Calculated properties

rhombohedral AgZr₄Se₈ (R3̄m, rhombohedral); r2SCAN+rVV10; free-carrier plasma frequency: 2.19 eV; r.m.s. Fermi speed: 3.47 ×10⁵ m/s; ρλ: 36.8 ×10⁻¹⁶ Ω m²; smallest intraband plasma frequency: 0.91 eV; maximum plasma frequency: 2.61 eV; product of resistivity and electron mean free path along the most favourable axis: 26.3 ×10⁻¹⁶ Ω m²
orthorhombic Pd₂InGa₅ (Immm, orthorhombic); DFT-r2SCAN; free-carrier plasma frequency: 6.39 eV; r.m.s. Fermi speed: 9.14 ×10⁵ m/s; ρλ: 11.5 ×10⁻¹⁶ Ω m²; smallest intraband plasma frequency: 4.55 eV; maximum plasma frequency: 7.32 eV; product of resistivity and electron mean free path along the most favourable axis: 8.90 ×10⁻¹⁶ Ω m²